Calculated properties

Task: estimate the DFT-r2SCAN result for Sn<sub>2</sub>ZnN (space group P6<sub>3</sub>/mmc).
Answer: volume of the unit cell 143.6 Å³ and number of formula units Z 2

Q: What does PET-OMAD-S (machine-learned potential) give for Mg<sub>2</sub>YCAs (space group P4mm)?
A: The volume of the unit cell (Z = 1) is 90.64 Å³.

Task: estimate the r2SCAN+U result for In<sub>11</sub>CrW<sub>12</sub>O<sub>48</sub> (space group Fmmm).
Answer: volume of the unit cell (Z = 4) 3453 Å³ and volume per atom 11.99 Å³

Q: What does DFT-r2SCAN give for Ca<sub>2</sub>CuTaO<sub>6</sub> (space group P2<sub>1</sub>/m)?
A: The volume of the unit cell (20 atoms) is 237.6 Å³.

Task: estimate the DFT-PBEsol result for In<sub>2</sub>AuSb<sub>3</sub> (space group Imm2).
Answer: volume of the unit cell (12 atoms) 389.8 Å³ and volume per atom 32.48 Å³

Task: estimate the PBE+U result for EuPt<sub>2</sub>C<sub>2</sub> (space group Fddd).
Answer: volume of the unit cell 605.2 Å³ and number of formula units Z 8

Q: What does r2SCAN+rVV10 give for LiClO4 (space group Pnma)?
A: The volume of the unit cell (Z = 4) is 273.8 Å³.

Q: What does DFT-r2SCAN give for WRe3C4 (space group P-6m2)?
A: The volume of the unit cell is 80.72 Å³, the number of formula units Z is 1 and the volume per atom is 10.09 Å³.

Task: estimate the DFT-r2SCAN result for Hf4AlC2N (space group P63/mmc).
Answer: volume of the unit cell 227.5 Å³ and number of formula units Z 2

Q: What does PET-OMAD-S (machine-learned potential) give for TiNbC2 (space group P4/mmm)?
A: The volume of the unit cell (Z = 1) is 41.96 Å³ and the volume per atom is 10.49 Å³.

Q: What does DFT-PBE give for RuNiAgAl (space group F-43m)?
A: The volume of the unit cell (16 atoms) is 225.7 Å³.

Q: What does DFT-r2SCAN give for CsIr<sub>4</sub>Ge<sub>3</sub> (space group P4/mmm)?
A: The volume of the unit cell (8 atoms) is 171.8 Å³.

Task: estimate the DFT-HSE06 result for sodalite-type tetracalcium trialuminate.
Answer: volume of the unit cell (Z = 2) 680.3 Å³

Q: What does DFT-PBEsol give for TlCd4O4 (space group I4/m)?
A: The volume of the unit cell (Z = 2) is 277.2 Å³.

Task: estimate the DFT-PBEsol result for MgPb2Zn2Se5 (space group I-4m2).
Answer: volume of the unit cell 572.5 Å³ and number of atoms in the cell 20

Q: What does SevenNet-l3i5 (machine-learned potential) give for Hf<sub>3</sub>TiC<sub>4</sub> (space group R-3m)?
A: The volume of the unit cell (hexagonal axes, 24 atoms) is 287.4 Å³.

Q: What does mBEEF give for Pd2B (space group I4/mcm)?
A: The volume of the unit cell (Z = 4) is 138.4 Å³ and the volume per atom is 11.53 Å³.

Task: estimate the DFT-PBE result for ScAl<sub>3</sub>N<sub>4</sub> (space group Pmm2).
Answer: volume of the unit cell 92.68 Å³ and number of formula units Z 1

Task: estimate the MACE-MPA-0+D3(BJ) (machine-learned potential) result for tetragonal SrZrO3 (space group I4/mcm).
Answer: volume of the unit cell (Z = 4) 283.2 Å³ and volume per atom 14.16 Å³

Task: estimate the PET-MAD-S 1.6 (machine-learned potential) result for K2AgTaS4 (space group Fddd).
Answer: volume of the unit cell 1786 Å³, number of atoms in the cell 64 and volume per atom 27.90 Å³

Q: What does DFT-r2SCAN give for Rb<sub>2</sub>BaP<sub>2</sub>O<sub>7</sub> (space group R32)?
A: The volume of the unit cell (hexagonal axes) is 679.3 Å³ and the number of formula units Z is 3.

Task: estimate the DFT-r2SCAN result for YPdGa (space group Pnma).
Answer: volume of the unit cell 235.3 Å³ and number of formula units Z 4

Q: What does DFT-r2SCAN give for CaTa8C8 (space group Cmmm)?
A: The volume of the unit cell (34 atoms) is 469.2 Å³ and the volume per atom is 13.80 Å³.

Q: What does PET-MAD-S 1.6 (machine-learned potential) give for Ti<sub>2</sub>NbN<sub>3</sub> (space group Immm)?
A: The volume of the unit cell is 119.1 Å³, the number of atoms in the cell is 12 and the volume per atom is 9.927 Å³.

Q: What does DFT (LDA) give for CrGe2 (space group P6222)?
A: The volume of the unit cell (9 atoms) is 118.4 Å³.

Task: estimate the DFT-r2SCAN result for La<sub>12</sub>ThAl<sub>3</sub>N<sub>6</sub> (space group P4/mmm).
Answer: volume of the unit cell (22 atoms) 541.4 Å³

Q: What does DFT-HSE06 give for pyrochlore Lu<sub>2</sub>Zr<sub>2</sub>O<sub>7</sub> (space group Fd-3m)?
A: The volume of the unit cell is 1124 Å³ and the number of atoms in the cell is 88.

Task: estimate the DFT-PBE result for K<sub>2</sub>ZrP<sub>2</sub> (space group Ibam).
Answer: volume of the unit cell (Z = 4) 652.6 Å³

Q: What does DFT-r2SCAN give for MgPdAu (space group Cm)?
A: The volume of the unit cell is 195.2 Å³ and the number of formula units Z is 4.

Task: estimate the vdW-DF-cx result for C15 ZrV2 (space group Fd-3m).
Answer: volume of the unit cell (Z = 8) 383.5 Å³ and volume per atom 15.98 Å³

Q: What does PET-MAD-S 1.6 (machine-learned potential) give for Ge<sub>2</sub>WO<sub>5</sub> (space group C2/m)?
A: The volume of the unit cell (32 atoms) is 485.0 Å³.

Task: estimate the DFT-PBE result for MoCrC<sub>2</sub> (space group P-3m1).
Answer: volume of the unit cell (Z = 1) 38.11 Å³